First-principles data

Formula	Symmetry	System	observed	Method	Remark	Result
Cu5Ge	Cmmm	on the lattice of Cu5Si	-	DFT-PBEsol	-	lowest zone-center optical phonon frequency (negative if imaginary) 145.8 cm^-1
Cr3Rh	Pm-3n	-	Debye temperature = 460 K (β A15)	DFT-r2SCAN	metallic, and in good metals electrons carry most of the heat	bulk-to-shear modulus ratio 1.46; speed of sound (longitudinal) 5.34 km s⁻¹; transverse wave speed cT 3.19 km s⁻¹; mean sound velocity vm 3.53 km s⁻¹; characteristic Debye temperature Θ 443 K; glass limit of κ_lat 1.2 W/(m K)
PoCl	C2/m	-	-	r²SCAN+D3(BJ)	-	calculated smallest valence-to-conduction band gap at the same k-point 0.707 eV
BaGeB2S6	P1	-	-	DFT-r2SCAN	-	me* at 17° from the ab-plane normal 0.65 mₑ; me* at 17° from b 2.4 mₑ; me* at 16° from a 5.1 mₑ
Li5Mn3Fe2O10	P-1	-	-	r²SCAN+U	-	net magnetic moment μ 0.00 μB per atom
AgMoAsO6	P-31c	-	-	DFT-r2SCAN	-	electric field gradient Vzz at As -0.70 ×10²¹ V/m²; EFG asymmetry parameter η at the As site 0.00; absolute value of the nuclear quadrupole coupling constant of arsenic 5.24 MHz; position of the highest-frequency peak in the arsenic NQR spectrum 2.62 MHz; electric field gradient Vzz at O 6.69 ×10²¹ V/m²; EFG asymmetry parameter η at the O site 0.71
SrMgCu2	Pmmn	-	-	DFT-r2SCAN	-	absorption cross section per unit volume of a small sphere in water from 400 to 700 nm 37 μm²/μm³; absorption cross section per unit volume of a small sphere in water from 700 to 1350 nm 3.7 μm²/μm³
Cs2KBi2Cl9	P321	-	-	r²SCAN+rVV10	-	m* of holes parallel to the (001) plane 3.3 mₑ; hole eff. mass (c direction) 0.82 mₑ
Sr2AuO3	Immm	-	-	DFT-r2SCAN	-	DOS at EF 0.071 per eV per atom
Ag2HgSnTe2Se2	C2	(110) surface plane	-	r²SCAN+rVV10	-	surface energy γ 0.37 J m⁻²
HgPu(PO4)2	C2/m	-	-	r²SCAN+U	-	magnitude of the spin contribution to the plutonium magnetic moment in the presence of SOC 3.40 μ_B; net spin moment with SOC 3.86 μB per formula unit
LaPdScS3	P2_1/m	-	-	DFT-r2SCAN	-	absolute value of the nuclear quadrupole coupling constant of scandium 11.6 MHz; position of the highest-frequency peak in the scandium NQR spectrum 2.39 MHz
NdAlO3	R-3c	p-type carriers	-	DFT-HSE06	-	Seebeck coefficient at room temperature and a carrier concentration of 1e+18 cm⁻³ 704 μV/K; Seebeck coefficient at room temperature and a carrier concentration of 1e+19 cm⁻³ 506 μV/K; Seebeck coefficient at room temperature and a carrier concentration of 1e+20 cm⁻³ 311 μV/K; Seebeck coefficient at room temperature and a carrier concentration of 1e+21 cm⁻³ 138 μV/K
Gd7ScNb8O32	C2	-	-	DFT-r2SCAN	-	bulk modulus B 147 GPa
Ag2MgGaF7	Imma	-	-	r²SCAN shifted to the HSE06 gap	-	long-wavelength refractive index 1.54; electronic contribution to the dielectric constant 2.37; refractive index n (λ = 589 nm) 1.55; Δn (long-wavelength limit) 0.002; birefringence Δn at 589 nm 0.002; Vd 64
Ca4AgInN2	Amm2	-	-	DFT-r2SCAN	-	N 2p PDOS per atom integrated over occupied states 4.8; barycentre of the filled part of the N 2p band referenced to the Fermi energy -1.61 eV
Cd4Te3Se	P-43m	interstitial Te	-	DFT-HSE06	-	(+1/+2) defect level above the top of the valence band 0.24 eV; (+1/+2) defect level below the bottom of the conduction band 1.20 eV; (0/+1) defect level above the top of the valence band 0.29 eV; (0/+1) defect level below the bottom of the conduction band 1.16 eV
Sr2AgZn	Amm2	-	-	DFT-r2SCAN	-	bulk modulus B 28 GPa
TlCdFeF6	P-31c	-	-	r²SCAN+U	-	energy above hull (E_hull) 47 meV/atom; D_calc 5.06 g/cc; E_form (SOC) -2.399 eV/atom
a-Si-C (43 at.% C, balance Si, 2.589 g/cm3)	-	-	-	r²SCAN+rVV10	a learned potential made the glass	average Born effective charge of C -2.93 e; average Born effective charge of Si 2.21 e
cubic Au(111) on top of trigonal GaAsO4(0001), coincidence cell 3	-	-	-	r²SCAN+rVV10	-	d_min (film–substrate) 2.23 angstrom; dipole-induced potential shift at the interface -0.870 eV
Mg3Au2Cu	Cmmm	-	-	WC	-	calculated band gap 0.00 eV
Si5O(PO4)6	R-3	C on O's site, site 18f at 0.08 0.87 0.14	-	r²SCAN with HSE06 band edges	-	emission bandwidth at room temperature for hole capture by a center of charge -1 1.03 eV
MgRhPd14	Amm2	-	-	DFT-r2SCAN	-	rhodium site moment 1.13 μ_B
Hg3Te2Se	Imm2	-	-	r²SCAN+rVV10	-	bulk modulus B 46 GPa
Co8O2(TeO6)(AsO4)2	P2_1/c	-	-	r²SCAN+U shifted to the HSE06 gap	-	calculated excess of the optical onset over the energy gap 0.77 eV; direct absorption edge (α = 10 μm⁻¹) 4.40 eV; direct absorption coefficient at 589 nm 0.00 per μm; ideal solar cell efficiency for a 0.5 μm thick absorber with direct absorption only 3.4 %
TiMo2CrN4	P3m1	-	-	DFT-r2SCAN	-	DOS near EF (about ±0.2 eV) 0.458 states/eV per atom
Rb4KCuSb2	R-3m	-	-	r²SCAN+rVV10	-	electron effective mass in the ab plane 0.23 mₑ; c-axis electron effective mass 0.21 mₑ
LaPd2Sn2	P4/nmm	-	-	DFT-r2SCAN	-	electric field gradient Vzz at La 2.94 ×10²¹ V/m²; EFG asymmetry parameter η at the La site 0.00; absolute value of the nuclear quadrupole coupling constant of lanthanum 14.6 MHz; position of the highest-frequency peak in the lanthanum NQR spectrum 3.14 MHz
C5H4N2O3Se2	P-1	on the lattice of C5H4N2O3S2	-	HSE06+D3	-	CBM effective mass 2.40 mₑ
CsH2PO4	P21	-	-	DFT-r2SCAN	-	stiffness coefficient c11 82.2 GPa; stiffness coefficient c12 12.6 GPa; stiffness coefficient c13 9.7 GPa; stiffness coefficient c22 33.2 GPa; stiffness coefficient c23 14.2 GPa; stiffness coefficient c33 34.4 GPa
La2Fe2O3S2	I4/mmm	-	-	r²SCAN and HSE06	-	electronic contribution to the dielectric constant 5.56; ionic dielectric constant 19.4; refractive index (RI) 2.36; Δn 0.132; reflectance in the transparent region below the gap 0.163; electronic dipole polarizability 21.0 Å³ per formula unit